{"compound": "HfTi2C3", "space_group": "P3m1", "method": "DFT-r2SCAN", "unit cell volume (12 atoms) [Å³]": 156.5}
{"compound": "CsCl-type PdTi", "method": "DFT-PBE", "unit cell volume [Å³]": 32.09, "number of formula units Z": 1, "volume per atom [Å³]": 16.05}
{"compound": "monoclinic ordered Hf0.5Zr0.5Cl4", "space_group": "P2", "method": "r2SCAN+D3(BJ)", "unit cell volume [Å³]": 270.6, "number of atoms in the cell": 10, "volume per atom [Å³]": 27.06}
{"compound": "tetragonal CuGaNi2", "space_group": "P4/mmm", "method": "DFT-r2SCAN", "unit cell volume (4 atoms) [Å³]": 45.26}